First-principles data

Within r2SCAN+rVV10, non-crystalline Al0.61Si0.21La0.18O0.8N0.54 (remark: a learned potential made the glass) is found to have a density of 3.87 g/cm^3.

In1 Ru2 Sb5 (space group Pnma) was studied in r2SCAN+rVV10, where its density equals 8.56 g/cm^3, its energy above the convex hull of competing phases equals 180 meV atom⁻¹, its E_coh equals 3.84 eV per atom and its DOS at the Fermi level equals 0.54 per eV per atom.

In the lab, F1 O1 V1 (rutile, P42/mnm) shows a density of 4.41 g/cm³ (X-ray density, X-ray cell). Within r2SCAN+U, F1 O1 V1 (space group Pmn21) is found to have a density of 4.33 g/cm^3 and an energy above the convex hull of competing phases of -31 meV atom⁻¹.

Ge1 V5 (space group Cmmm) was studied in LDA, where its density equals 7.16 g/cm^3, its energy above the convex hull of competing phases equals 64 meV atom⁻¹ and its DOS at the Fermi level equals 0.87 per eV per atom.